Computed values

## ordered MoS1.5Se0.5 (#26)
GFN1-xTB (tight binding) results
remark: doubtful: it relaxed to a cell whose proportions differ from the given one's by over 8%
volume of the conventional unit cell: 221.2 Å³
number of atoms in the cell: 12
volume per atom: 18.44 Å³

## 4H-SiC
PET-OMAD-S (machine-learned potential) results
conventional cell volume (Z = 4): 82.81 Å³

## LaHTeSe (#6)
HSE06 results
volume of the conventional unit cell: 220.2 Å³
number of atoms in the cell: 8

## IrCuSiS4 (#74)
r²SCAN+D3(BJ) results
volume of the conventional unit cell: 458.1 Å³
number of formula units Z: 4

## Fe2CdSiP (#107)
HSE06 results
cell volume V: 132.7 Å³
number of atoms in the cell: 10
volume per atom: 13.27 Å³

## GaS (R-3m)
PBE+D3(BJ) results
unit-cell volume (hexagonal axes, Z = 6): 259.1 Å³

## NbTl2FrSe4 (#121)
r2SCAN results
unit cell volume (16 atoms): 569.2 Å³

## Zr8Sc (#139)
r2SCAN results
cell volume V (18 atoms): 420.8 Å³

## Pt2Ba3 (#148)
r2SCAN results
unit cell volume (hexagonal axes): 1526 Å³
number of formula units Z: 9

## Mo3Ag (Pm-3m)
LDA results
unit cell volume: 60.05 Å³
number of formula units Z: 1

## In5PAsSb3 (#160)
PBEsol results
unit cell volume (hexagonal axes): 943.0 Å³
number of formula units Z: 3

## SnCdPb2Se4 (#10)
HSE06 results
unit-cell volume: 217.5 Å³
number of formula units Z: 1
volume per atom: 27.19 Å³

## FeLi2H6 (#44)
r2SCAN results
volume of the unit cell (Z = 2): 141.3 Å³

## AlB2-type CrB2 (P6/mmm)
LDA results
remark: doubtful
unit cell volume (3 atoms): 21.50 Å³

## Hf2CN2F6 (#132)
r²SCANh results
volume of the conventional unit cell: 343.2 Å³
number of formula units Z: 2

## Rb2CaMgF6 (Fm-3m)
r²SCAN+D3(BJ) results
unit cell volume: 602.2 Å³
number of formula units Z: 4

## In6N3PAs2 (#157)
r²SCAN+D3(BJ)-ATM results
cell volume V (12 atoms): 250.8 Å³

## CuNiAsO (#129)
PBEsol results
unit cell volume (8 atoms): 120.6 Å³

## W3Si5C8 (#156)
PBEsol results
volume of the unit cell: 180.1 Å³
number of formula units Z: 1

## Sn2Zr6O (#164)
MACE-MPA-0 (machine-learned potential) results
unit-cell volume: 180.3 Å³
number of formula units Z: 1

## Ni2CsGe2 (#139)
r2SCAN results
cell volume V: 230.9 Å³
number of atoms in the cell: 10
volume per atom: 23.09 Å³

## ZnRbK3As2 (#160)
SevenNet-0 (machine-learned potential) results
unit cell volume (hexagonal axes): 814.5 Å³
number of formula units Z: 3

## KRbLi2Te2 (P4mm)
r2SCAN results
cell volume: 188.6 Å³
number of formula units Z: 1

## ordered MgSe0.8Te0.2 (#119)
r2SCAN results
cell volume V (20 atoms): 551.3 Å³

## Bi2Sb2S3Te3 (Cm)
PBE+D3(BJ) results
cell volume (20 atoms): 565.8 Å³
volume per atom: 28.29 Å³

## elpasolite Rb2KScF6 (Fm-3m)
PBE results
unit cell volume: 774.0 Å³
number of atoms in the cell: 40

## Sn6Te5Se (#12)
LDA results
unit cell volume: 712.4 Å³
number of formula units Z: 2

## Os4AlGaO8 (F-43m)
PBEsol results
unit cell volume: 616.5 Å³
number of formula units Z: 4

## Pr2CaS3 (#164)
r2SCAN results
unit cell volume: 146.5 Å³
number of atoms in the cell: 6

## HfK2S2F2 (#15)
r²SCAN+rVV10 results
unit cell volume (Z = 4): 618.0 Å³

## half-Heusler NbIrGe (F-43m)
PET-OMAD-S (machine-learned potential) results
unit cell volume: 212.5 Å³
number of formula units Z: 4

## GeSb2Te4 (#160)
r²SCAN+rVV10 results
unit cell volume (hexagonal axes, 21 atoms): 658.1 Å³